Simulation summary

AgIn [C2/m] by PBE → unit cell volume 86.90 Å³, number of atoms in the cell 4
cadmium hexafluorozirconate (CdZrF$_{6}$) [Fm$\bar{3}$m] by r2SCAN → unit cell volume (32 atoms) 606.1 Å³
Rb4ZnCdGeSn [Cm] by r2SCAN → unit cell volume 615.7 Å³, number of formula units Z 2
Mg$_{4}$Sn$_{4}$Sr$_{3}$ [Immm] by r2SCAN → unit cell volume (Z = 2) 624.6 Å³
ScTi$_{5}$ [P$\bar{6}$2m] by r2SCAN → unit cell volume 109.7 Å³, number of formula units Z 1, volume per atom 18.28 Å³
As$_{7}$GeTi$_{4}$ [Pm] by r2SCAN → unit cell volume (12 atoms) 201.1 Å³
O$_{12}$Sc$_{6}$Se [R$\bar{3}$] by HSE06 → unit cell volume (hexagonal axes, Z = 3) 620.7 Å³
CoF$_{6}$Sn [Fm$\bar{3}$m] by PET-OMat-S (machine-learned potential) → unit cell volume 528.7 Å³, number of atoms in the cell 32, volume per atom 16.52 Å³
AgAl$_{3}$ [P4/mmm] by PET-OMAD-S (machine-learned potential) → unit cell volume 64.55 Å³, number of atoms in the cell 4
AgGaPt$_{2}$ [Fmmm] by r2SCAN → unit cell volume (Z = 4) 246.0 Å³, volume per atom 15.37 Å³
Mg2NbN3 [Amm2] by r2SCAN → unit cell volume 217.1 Å³, number of formula units Z 2, volume per atom 18.09 Å³
N$_{3}$ScZr$_{2}$ [P$\bar{3}$m1] by r2SCAN → unit cell volume (Z = 1) 71.10 Å³
CsI$_{5}$In$_{4}$ [R$\bar{3}$m] by PET-OMat-S (machine-learned potential) → unit cell volume (hexagonal axes) 1402 Å³, number of formula units Z 3, volume per atom 46.73 Å³
CrVO4-type indium orthophosphate [Cmcm] by HSE06 → unit cell volume (Z = 4) 294.2 Å³
Ba$_{2}$Ca$_{2}$HgO$_{8}$Zn$_{3}$ [P4/mmm] by PBEsol → unit cell volume 239.4 Å³, number of formula units Z 1
Co2NiSi6 [Immm] by LDA → unit cell volume 223.1 Å³, number of atoms in the cell 18, volume per atom 12.39 Å³
Li$_{3}$OPSe$_{3}$ [Cm] by r2SCAN → unit cell volume 310.1 Å³, number of atoms in the cell 16
copper iron diselenide (CuFeSe$_{2}$) [P$\bar{4}$m2] by r2SCAN → unit cell volume 84.28 Å³, number of formula units Z 1
ordered Mg$_{0.5}$Hg$_{0.5}$Se [R$\bar{3}$m] by r²SCAN+rVV10 → unit cell volume (hexagonal axes, 12 atoms) 331.0 Å³, volume per atom 27.58 Å³
BaO$_{8}$S$_{2}$Zn [P$\bar{3}$] by HSE06 → unit cell volume (12 atoms) 164.3 Å³
LaYZn2Ge2 [P6_3/mmc, hexagonal] by r2SCAN → unit cell volume 259.9 Å³, number of formula units Z 2
Mg$_{3}$Zr$_{4}$ [P6$_{3}$/m] by r2SCAN → unit cell volume 317.8 Å³, number of atoms in the cell 14
MgCdS2 [Pmmn] by PBEsol → unit cell volume (8 atoms) 149.0 Å³
ZrCu2Ge2 [Fmmm] by PBEsol (remark: doubtful: it relaxed to a cell whose proportions differ from the given one's by over 8%) → unit cell volume (Z = 4) 302.5 Å³, volume per atom 15.13 Å³
BiO$_{9}$Pa$_{2}$Tl$_{3}$ [P$\bar{3}$m1] by r2SCAN → unit cell volume (15 atoms) 242.1 Å³
BiNaPt [P6$_{3}$/mmc] by LDA → unit cell volume (Z = 2) 120.6 Å³
Ag$_{2}$LaO$_{2}$SbSe$_{2}$ [P4mm] by SevenNet-0 (machine-learned potential) → unit cell volume 159.0 Å³, number of formula units Z 1
LaAg3Al [I4mm] by r2SCAN → unit cell volume (Z = 2) 219.4 Å³
BeCu$_{2}$ [I4/mmm] by r2SCAN → unit cell volume 60.96 Å³, number of atoms in the cell 6
AgAlSSe [I2$_{1}$2$_{1}$2$_{1}$] by PBEsol → unit cell volume (16 atoms) 356.3 Å³
B$_{3}$CLu [Cmmm] by r2SCAN → unit cell volume (20 atoms) 212.6 Å³
CaMo$_{2}$O$_{6}$ [C2/m] by PBEsol → unit cell volume 276.8 Å³, number of atoms in the cell 18, volume per atom 15.38 Å³